First-principles data

Ba5Ag2 in C2/c, (100) surface, ending in half a plane of Ba over Ba and Ag by r2SCAN meta-GGA => surface energy γ 0.40 J/m^2
Rh8Ni3 in C2/m, (22-5) surface plane by r2SCAN meta-GGA => surface energy γ 2.40 J/m^2
GaRbCs2F6 in Fm-3m, (110) surface plane, 6.5-Å-thick slab by PET-OMat-S (machine-learned potential) => surface energy γ 0.28 J/m^2
HfTe in I41md, (107) surface plane by r2SCAN meta-GGA => surface energy γ 1.17 J/m^2